First-principles data

formula	space group	case	functional	result
orthorhombic BaThBr₆	Pmma	p-type carriers	HSE06 with spin–orbit coupling	peak relaxation-time-normalized power factor at 300 K 5.1 ×10¹⁰ W/(m K² s); peak relaxation-time-normalized power factor at 600 K 9.3 ×10¹⁰ W/(m K² s); peak relaxation-time-normalized power factor at 900 K 12 ×10¹⁰ W/(m K² s)
trigonal ordered MgS₀.₅Se₀.₂₅Te₀.₂₅	P3m1	+2% biaxial strain in the (0001) plane, other dimensions held	DFT-PBEsol	calculated direct band gap 1.391 eV
Ba2OsH6	Fm-3m	-	Meep, on r²SCAN with the gap of HSE06	extinction ratio of the wire grid at 248 nm 8.2 dB; wire-grid polarizer transmittance at 248 nm 75 %
cubic HgPb₃S₄	P4̄3m	-	DFT-HSE06	calculated band gap Eg 0.7 eV
Hf2IrGa	P21/m	-	DFT-r2SCAN	elastic constant C11 273 GPa; elastic constant C12 110 GPa; elastic constant C13 104 GPa; elastic constant C22 255 GPa; elastic constant C23 139 GPa; elastic constant C33 180 GPa
BiZnCoO5	P21/c	-	r²SCAN+U	maximum local spin magnetic moment μ_spin within a sphere 2.87 μB; ΔE (lowest non-altermagnetic order minus lowest altermagnetic order) -2.5 meV per magnetic atom
monoclinic TiSnO₃(011) surface	P2₁/m	Sn termination above O	r²SCAN+rVV10	perpendicular relaxation of the outermost tin atoms away from the slab's central plane -0.02 Å
Ag6Si2O7	C2/m	-	r²SCAN shifted to the HSE06 gap	long-wavelength limit of the optical refractive index n∞ 2.10; electronic part of the relative permittivity (εel) 4.40; index of refraction n for 589 nm light 2.24; long-wavelength refractive-index anisotropy 0.030; optical birefringence at 589 nm 0.077; direct absorption onset at α = 1 μm⁻¹ 1.98 eV
melt-quenched amorphous S₀.₃₅₂As₀.₂₉Ge₀.₁₈Ga₀.₀₉Te₀.₀₈₈	-	-	a learned potential	ρ 3.978 g/cm3; number density n 37.670 atoms/nm³; mean coordination number 2.902
Na2ScPuTe4	P2/m	-	DFT-HSE06	calculated band gap Eg 1.5 eV
tetragonal HfTa₄Ir₅	P4/mmm	-	DFT-r2SCAN	cell volume per atom 16 Å^3/atom
InScN2	Pmc21	on the lattice of InGaN2	TPSS	calculated direct band gap 2.443 eV
triclinic Ta₂Bi₂O	P1̄	-	r²SCAN+rVV10	total magnetic moment per atom 0.0 μ_B/atom
monoclinic CuNiCoO₄	C2/m	-	r²SCAN+U	cell volume per atom 10 Å^3/atom
tetragonal Fe₆RhPt	P4/mmm	-	r²SCAN with spin–orbit coupling	spin magnetization μ₀M 2.17 T
cubic CsAlO₂	Fd3̄m	at 300 K	DFT-r2SCAN	median group velocity vg of the heat carriers 4.5 km/s; median phonon scattering time for heat-carrying modes 0.69 ps
tetragonal Sc₂ZrZn	P4mm	-	DFT-r2SCAN	product of resistivity and electron mean free path along the least favourable axis 134 ×10⁻¹⁶ Ω m²
tetragonal ZrIn	P4/mmm	-	DFT-r2SCAN	total magnetic moment per atom 0.0 μ_B/atom
MgTi2W	P4/mmm	-	DFT-r2SCAN	optical reflectivity R at 450 nm 48 %; optical reflectivity R at 550 nm 54 %; optical reflectivity R at 633 nm 56 %; optical reflectivity R at 650 nm 56 %
triclinic NiS₂F₂	P1̄	-	r²SCAN+rVV10	elastic constant C24 13.7 GPa; elastic constant C25 -0.8 GPa; elastic constant C26 1.9 GPa; elastic constant C34 2.9 GPa; elastic constant C35 0.7 GPa; elastic constant C36 -1.5 GPa
RbSnGeCl5	C2/c	119Sn Mössbauer spectrum	r²SCAN+rVV10	Sn isomer shift relative to CaSnO₃ or SnO₂ 4.29 mm/s; ΔEQ(Sn) -0.75 mm/s; main component Vzz of the EFG tensor at Sn 8.78 ×10²¹ V/m²; EFG asymmetry parameter η at the Sn site 0.44
Ir2Al2Ge	P-3m1	-	BEEF-vdW	E_f -0.5 eV atom⁻¹
hexagonal YCo₃B₂	P6/mmm	-	r²SCAN+DMFT at 600 K with a fixed double counting	magnetic-ion contribution to the states at the poorer edge of the DMFT gap (0 if there is no gap or a wide band sets it) 0.00 %; mean long-time local moment on cobalt in dynamical mean-field theory 0.14 μB
tetragonal Li₃Sr₂HgSb₄	P4̄m2	-	r²SCAN+rVV10	electronic DOS at the Fermi energy 0.077 per eV per atom
film of MoO₃(100) [Pnma] on Zn₃Mo₂O₉(001) [P2₁/m]	-	-	r²SCAN+rVV10	interface separation energy 0.33 J m-2; shortest interatomic distance across the interface 2.53 Å; interfacial dipole shift 0.31 eV
GaVO3	P63/mmc	-	r²SCAN+U and HSE06	electronic part of the relative permittivity (εel) 4.20; ionic dielectric constant 34.3; refractive index 2.05; birefringence 0.093; normal-incidence reflectance below the band gap 0.119; electronic polarizability 6.40 Å³ per formula unit
orthorhombic LaY₃V₄O₁₆	C222	at 600 K	DFT-r2SCAN	50% thermal conductivity accumulation frequency 69 1/cm; 90% thermal conductivity accumulation frequency 201 1/cm
rock-salt BaTe	Fm3̄m	-	DFT (LDA)	calculated band gap Eg 1.4 eV
rhombohedral LaMgPdAg	R3m	-	DFT-r2SCAN	plasma frequency ωp 4.51 eV; rms Fermi velocity ⟨v_F²⟩^(1/2) 5.68 ×10⁵ m/s; electrical resistivity times electron MFP 15.1 ×10⁻¹⁶ Ω m²; lowest Drude plasma frequency 3.10 eV; max. plasma freq. 5.07 eV; resistivity–mean free path product along the best axis 12.2 ×10⁻¹⁶ Ω m²
ZrSiO4	I41/amd	B substituting for Si, 1 in 8	N12	net magnetic moment of the simulation cell (spin only) 1 μB; largest single-site spin moment (m_max) 0.194 μB
trigonal Cs₂PtC₂	P3̄m1	Al atom occupying a C lattice site, in the growth that favours it most	r²SCAN with HSE06 band edges	E_form at the VBM (q = +1) 4.25 eV; E_form at the VBM (q = 0) 4.53 eV; E_form at the VBM (q = -1) 5.86 eV
orthorhombic ordered MnGa₀.₂₅Al₀.₇₅	Pmmm	spins alternating (010) planes	DFT-r2SCAN	mass density 5.418 g/cm3; mean NN distance 2.701 Å